Computed values

Crystal & Symmetry & experimental value & Theory & Remark & Result \\
\hline
V2U3Li2O15 & I41/amd, No. 141 & - & r2SCAN meta-GGA & - & distance to the convex hull 0.0 meV/atom; energy of cohesion 6.19 eV per atom; crystal density 5.32 g cm⁻³; ΔH_f (incl. SOC) -2.960 eV per atom \\
AgCsBr6 & P-1, No. 2 & - & r2SCAN+rVV10 & - & distance to the convex hull 56 meV/atom; energy of cohesion 2.24 eV per atom; crystal density 4.62 g cm⁻³ \\
RhLiRb2F6 & Fm-3m, No. 225 & - & r2SCAN meta-GGA & - & distance to the convex hull 0.0 meV/atom; energy of cohesion 4.04 eV per atom; crystal density 4.73 g cm⁻³ \\
AlGa5Cs4 & C2, No. 5 & - & r2SCAN meta-GGA & - & distance to the convex hull 53 meV/atom; energy of cohesion 2.19 eV per atom; crystal density 3.13 g cm⁻³ \\
RbVO6HP & Pbca, No. 61 & - & r2SCAN meta-GGA & - & distance to the convex hull 0.0 meV/atom; energy of cohesion 5.12 eV per atom; crystal density 3.16 g cm⁻³ \\
Cs5FeO4 & P21/c & - & r2SCAN+U+rVV10 & - & distance to the convex hull 0.0 meV/atom; crystal density 5.15 g cm⁻³ \\
CuAu-ordered copper indium disulfide & - & CuInS2 (chalcopyrite, I-42d): density = 4.75 g/cm³ & r2SCAN meta-GGA & - & distance to the convex hull 0.0 meV/atom; energy of cohesion 3.69 eV per atom; crystal density 4.74 g cm⁻³ \\
ZrNaRbTe3 & C2/c, No. 15 & - & r2SCAN+rVV10 & - & distance to the convex hull 43 meV/atom; energy of cohesion 3.71 eV per atom; crystal density 4.36 g cm⁻³; ΔH_f (incl. SOC) -1.124 eV per atom \\
K3FeO2 & P41212 & - & r2SCAN meta-GGA & - & distance to the convex hull 36 meV/atom; energy of cohesion 3.39 eV per atom; crystal density 2.56 g cm⁻³ \\
Sn2BaO3 & C2/m, No. 12 & - & r2SCAN+rVV10 & - & distance to the convex hull 145 meV/atom; energy of cohesion 4.94 eV per atom; crystal density 5.98 g cm⁻³; ΔH_f (incl. SOC) -1.981 eV per atom \\
Ba2Mn2Bi2O & P63/mmc & - & r2SCAN+rVV10 & - & distance to the convex hull 0.0 meV/atom; energy of cohesion 4.03 eV per atom; crystal density 6.85 g cm⁻³; ΔH_f (incl. SOC) -1.251 eV per atom \\
Zn2CuF6 & P21/c, No. 14 & - & r2SCAN meta-GGA & - & distance to the convex hull 43 meV/atom; energy of cohesion 3.64 eV per atom; crystal density 4.69 g cm⁻³ \\
C18H14N4OS & P21, No. 4 & - & r2SCAN+rVV10 & - & distance to the convex hull 223 meV/atom; energy of cohesion 5.20 eV per atom; crystal density 1.47 g cm⁻³ \\
ScCd2NaCl8 & P2/m, No. 10 & - & r2SCAN+rVV10 & - & distance to the convex hull 26 meV/atom; energy of cohesion 3.43 eV per atom; crystal density 3.31 g cm⁻³ \\
CrZrF6 & I4/mmm & - & r2SCAN+U & - & distance to the convex hull 37 meV/atom; crystal density 3.06 g cm⁻³ \\
NdAl3Br12 & P3121 & - & r2SCAN+rVV10 & 4f levels left out & distance to the convex hull 11 meV/atom; crystal density 3.52 g cm⁻³ \\
TaMnFeSi & F-43m & - & r2SCAN meta-GGA & - & distance to the convex hull 126 meV/atom; energy of cohesion 5.44 eV per atom; crystal density 10.92 g cm⁻³; ΔH_f (incl. SOC) -0.312 eV per atom \\
Ba3Na3AsP2 & P-62m, No. 189 & - & r2SCAN+rVV10 & - & distance to the convex hull 0.0 meV/atom; energy of cohesion 3.27 eV per atom; crystal density 3.99 g cm⁻³ \\
RbMgH3 (rubidium magnesium hydride) & R-3m, No. 166 & - & r2SCAN meta-GGA & - & distance to the convex hull 6 meV/atom; energy of cohesion 2.22 eV per atom; crystal density 2.48 g cm⁻³ \\
NpCaLi2Se4 & P2/m, No. 10 & - & r2SCAN meta-GGA & - & distance to the convex hull 14 meV/atom; energy of cohesion 4.20 eV per atom; crystal density 5.31 g cm⁻³; ΔH_f (incl. SOC) -1.716 eV per atom \\
ZnCuCsTe2 & Cmme, No. 67 & - & r2SCAN+rVV10 & - & distance to the convex hull 78 meV/atom; energy of cohesion 2.93 eV per atom; crystal density 5.31 g cm⁻³; ΔH_f (incl. SOC) -0.605 eV per atom \\
CoMg6Te2 & P-62m, No. 189 & - & r2SCAN meta-GGA & - & distance to the convex hull 164 meV/atom; energy of cohesion 2.48 eV per atom; crystal density 3.81 g cm⁻³ \\
Fr2Zn3F8 & C2/m & - & r2SCAN meta-GGA & - & distance to the convex hull 36 meV/atom; crystal density 5.60 g cm⁻³; ΔH_f (incl. SOC) -2.675 eV per atom \\
Cs2SrCaF6 & P4/mmm & - & r2SCAN meta-GGA & - & distance to the convex hull 21 meV/atom; energy of cohesion 4.75 eV per atom; crystal density 4.20 g cm⁻³ \\
ScBi2Na3Te6 & C2/m, No. 12 & - & r2SCAN+rVV10 & - & distance to the convex hull 6 meV/atom; energy of cohesion 3.20 eV per atom; crystal density 5.78 g cm⁻³; ΔH_f (incl. SOC) -0.846 eV per atom \\
Na2SnCO7S & P21/m, No. 11 & - & r2SCAN meta-GGA & - & distance to the convex hull 88 meV/atom; energy of cohesion 4.69 eV per atom; crystal density 3.01 g cm⁻³; ΔH_f (incl. SOC) -1.696 eV per atom \\
perovskite SrTaO2N & I4/mcm & - & r2SCAN meta-GGA & - & distance to the convex hull 48 meV/atom; energy of cohesion 6.67 eV per atom; crystal density 8.07 g cm⁻³; ΔH_f (incl. SOC) -2.627 eV per atom \\
Cr2MnSe4 & C2/m, No. 12 & - & r2SCAN meta-GGA & - & distance to the convex hull 27 meV/atom; energy of cohesion 3.77 eV per atom; crystal density 5.50 g cm⁻³ \\
CdZn3Te4 & P-43m & - & r2SCAN+rVV10 & - & distance to the convex hull 11 meV/atom; energy of cohesion 2.57 eV per atom; crystal density 5.73 g cm⁻³; ΔH_f (incl. SOC) -0.510 eV per atom \\
Ac2PmCs3Se6 & C2/m, No. 12 & - & r2SCAN+rVV10 & 4f levels left out & distance to the convex hull 6 meV/atom; crystal density 5.55 g cm⁻³; ΔH_f (incl. SOC) -2.062 eV per atom \\
NaV5Br12 & P1 & - & r2SCAN+U+rVV10 & - & distance to the convex hull 8 meV/atom; crystal density 4.36 g cm⁻³ \\
WSiO5 & C2/c & - & r2SCAN meta-GGA & - & distance to the convex hull 62 meV/atom; energy of cohesion 6.39 eV per atom; crystal density 5.51 g cm⁻³; ΔH_f (incl. SOC) -2.546 eV per atom \\